Q: What does r2SCAN give for Rh3Cu in C2/m?
A: The R(450 nm) is 73 %, the R(550 nm) is 79 %, the R(633 nm) is 80 % and the R(650 nm) is 80 %.

Task: estimate the r2SCAN result for Ir₆SrSi₄ in #187.
Answer: R(450 nm) 47 %, R(550 nm) 49 %, R(633 nm) 51 % and R(650 nm) 49 %

Task: estimate the r2SCAN result for Y2RhIrAl4 in Amm2.
Answer: R(450 nm) 44 %, R(550 nm) 52 %, R(633 nm) 58 % and R(650 nm) 58 %

Task: estimate the r2SCAN result for Ru4Ir5 in I4/mmm.
Answer: R(450 nm) 76 %, R(550 nm) 75 %, R(633 nm) 75 % and R(650 nm) 76 %

Task: estimate the r2SCAN result for SnRu₆La₁₂ in #204.
Answer: R(450 nm) 56 %, R(550 nm) 56 %, R(633 nm) 59 % and R(650 nm) 60 %

Q: What does r2SCAN give for Ru₂TaMg in #123?
A: The R(450 nm) is 55 %, the R(550 nm) is 51 %, the R(633 nm) is 48 % and the R(650 nm) is 47 %.

Task: estimate the r2SCAN result for Rh₄TiLa₂Ge₃ in #115.
Answer: R(450 nm) 47 %, R(550 nm) 50 %, R(633 nm) 47 % and R(650 nm) 47 %

Task: estimate the r2SCAN+rVV10 result for BiSb₂Se₄ in #63.
Answer: R(450 nm) 58 %, R(550 nm) 57 %, R(633 nm) 55 % and R(650 nm) 54 %

Q: What does r2SCAN give for AuPd₆Ti₂ in #12?
A: The R(450 nm) is 65 %, the R(550 nm) is 62 %, the R(633 nm) is 59 % and the R(650 nm) is 59 %.

Q: What does r2SCAN give for SnRh₆Sc₅ in #71?
A: The R(450 nm) is 32 %, the R(550 nm) is 41 %, the R(633 nm) is 52 % and the R(650 nm) is 53 %.

Q: What does r2SCAN give for Mo3Se4 in R-3?
A: The R(450 nm) is 37 %, the R(550 nm) is 38 %, the R(633 nm) is 42 % and the R(650 nm) is 42 %.

Task: estimate the r2SCAN result for Ca2MgCu in Cmcm.
Answer: R(450 nm) 60 %, R(550 nm) 65 %, R(633 nm) 66 % and R(650 nm) 66 %

Task: estimate the r2SCAN result for W₄ZrSc in #216.
Answer: R(450 nm) 61 %, R(550 nm) 62 %, R(633 nm) 58 % and R(650 nm) 58 %

Q: What does r2SCAN give for Al₂GaIr₂NiTi₃ in #38?
A: The R(450 nm) is 55 %, the R(550 nm) is 54 %, the R(633 nm) is 56 % and the R(650 nm) is 57 %.

Task: estimate the r2SCAN+rVV10 result for La₄P₃Te in #194.
Answer: R(450 nm) 33 %, R(550 nm) 34 %, R(633 nm) 33 % and R(650 nm) 32 %

Task: estimate the r2SCAN result for CuNi₃ in #25.
Answer: R(450 nm) 62 %, R(550 nm) 67 %, R(633 nm) 70 % and R(650 nm) 70 %